AuIrWV (Pmmm) | PET-OMat-S (machine-learned potential) | lowest optical phonon at the zone centre (negative if imaginary) 66.25 cm⁻¹
BaSnF6 (Fm-3m) | PBEsol+D3 | lowest optical phonon at the zone centre (negative if imaginary) -32.37 cm⁻¹
MgScAg2 (P4/mmm) | PET-OMat-S (machine-learned potential) | lowest optical phonon at the zone centre (negative if imaginary) 88.53 cm⁻¹
HgAu2Te2 (Pmmn) | DFT (PBEsol) | lowest optical phonon at the zone centre (negative if imaginary) 14.42 cm⁻¹
ZnCd4S5 (R3m) | SevenNet-l3i5+D3(BJ) (machine-learned potential) | lowest optical phonon at the zone centre (negative if imaginary) 24.79 cm⁻¹
AlCuNiTi (F-43m), +0.5% biaxial strain parallel to (001) | hybrid DFT (HSE06) | lowest optical phonon at the zone centre (negative if imaginary) 129.6 cm⁻¹
BaS2 (Immm) | MACE-MPA-0 (machine-learned potential) | lowest optical phonon at the zone centre (negative if imaginary) 87.60 cm⁻¹
hexagonal MoSi2, -1.2% biaxial strain parallel to (10-10) | PET-OMat-S+D3(BJ) (machine-learned potential) | lowest optical phonon at the zone centre (negative if imaginary) 187.4 cm⁻¹
Ca3SrS4 (P4/mmm), +1.5% strain applied along the [110] axis | hybrid DFT (HSE06) | lowest optical phonon at the zone centre (negative if imaginary) 74.17 cm⁻¹
AuPtTi (P4/nmm) | DFT (PBEsol) | lowest optical phonon at the zone centre (negative if imaginary) 66.54 cm⁻¹
MnTa4 (I4/m) | DFT (r2SCAN) | lowest optical phonon at the zone centre (negative if imaginary) 119.0 cm⁻¹
In2Pd3Sc2 (R-3m) | MACE-MPA-0 (machine-learned potential) | lowest optical phonon at the zone centre (negative if imaginary) 62.21 cm⁻¹
SnCa2S3 (P-3m1) | DFT (r2SCAN) | lowest optical phonon at the zone centre (negative if imaginary) 45.88 cm⁻¹
AgPd4W (Pmmm) | MACE-MPA-0 (machine-learned potential) | lowest optical phonon at the zone centre (negative if imaginary) 63.55 cm⁻¹
Zn2Li2AsP (Cm) | DFT (PBEsol) | lowest optical phonon at the zone centre (negative if imaginary) 84.83 cm⁻¹
Mo2TiWS8 (P-6m2) | GFN1-xTB (tight binding) (remark: doubtful: it relaxed to a cell whose proportions differ from the given one's by over 8%) | lowest optical phonon at the zone centre (negative if imaginary) 12.77 cm⁻¹
InGeGaTe3 (I4mm), +2% biaxial strain in (100), no Poisson relaxation | PET-OMat-S (machine-learned potential) | lowest optical phonon at the zone centre (negative if imaginary) -73.19 cm⁻¹
MoWV6 (P4/mmm) | DFT (PBEsol) | lowest optical phonon at the zone centre (negative if imaginary) 127.8 cm⁻¹ | resistivity from phonons at 300 K (in the basal plane) 13.96 μΩ cm | resistivity from phonons at 300 K (along c) 14.02 μΩ cm | electron-phonon coupling constant λ 0.795 | electrons' mean free path at 300 K 3.455 nm
GaAlTe5 (I-4) | DFT (PBEsol) | lowest optical phonon at the zone centre (negative if imaginary) 64.98 cm⁻¹ | mean electronic relative permittivity 15.40 | long-wavelength refractive index (mean over directions) 3.924
Ga6Se5S (P3m1), +1.6% strain applied along the [1-100] axis | PET-OMAD-S+D3(BJ) (machine-learned potential) | lowest optical phonon at the zone centre (negative if imaginary) 20.13 cm⁻¹
YRb3Cl6 (R-3), cell parameters taken from Rb3YBr6 | DFT (r2SCAN) | lowest optical phonon at the zone centre (negative if imaginary) 44.06 cm⁻¹ | mean electronic relative permittivity 2.160 | long-wavelength refractive index (mean over directions) 1.470 | birefringence (extraordinary less ordinary index) 0.017
V4GaGe (P4/mmm), -1% biaxial strain in the (001) plane | hybrid DFT (HSE06) | lowest optical phonon at the zone centre (negative if imaginary) 139.6 cm⁻¹
In2CdGeSbAs3 (Cm), +0.75% strain applied along the [010] axis | DFT (r2SCAN) (remark: doubtful: differences from other cells or methods may come from unequal k-meshes, smearings or other settings) | lowest optical phonon at the zone centre (negative if imaginary) 45.45 cm⁻¹
As2OSeS (P1), -0.8% biaxial strain parallel to (010) | HSE06+D3(BJ) | lowest optical phonon at the zone centre (negative if imaginary) 52.89 cm⁻¹
Ni5Co (P4/mmm), +1.6% [110] uniaxial strain, lateral dimensions fixed | DFT (r2SCAN) | lowest optical phonon at the zone centre (negative if imaginary) 109.4 cm⁻¹
InBN2 (P-4m2), +1.5% biaxial strain parallel to (110) | DFT (r2SCAN) | lowest optical phonon at the zone centre (negative if imaginary) 242.1 cm⁻¹ | mean lattice thermal conductivity at 300 K 21.39 W/(m K) | lattice thermal conductivity across the c axis at 300 K 23.12 W/(m K) | mean lattice thermal conductivity at 300 K with a single isotope of each element 21.50 W/(m K)
Ag7Pd (Fm-3m) | GFN1-xTB (tight binding) | lowest optical phonon at the zone centre (negative if imaginary) 78.63 cm⁻¹
SrBa3N4I2 (P1) | DFT (PBEsol) | lowest optical phonon at the zone centre (negative if imaginary) 57.52 cm⁻¹
Au2Pt (C2/m), -1.2% strain applied along the [100] axis | DFT (r2SCAN) | lowest optical phonon at the zone centre (negative if imaginary) 72.23 cm⁻¹
Ti3TaZn2 (P-3m1) | hybrid DFT (HSE06) | lowest optical phonon at the zone centre (negative if imaginary) -50.63 cm⁻¹
Y3Co3In (Cmcm) | MACE-MPA-0 (machine-learned potential) | lowest optical phonon at the zone centre (negative if imaginary) 51.07 cm⁻¹
HgNaF3 (R3c) | PET-MAD-S 1.6 (machine-learned potential) | lowest optical phonon at the zone centre (negative if imaginary) 75.18 cm⁻¹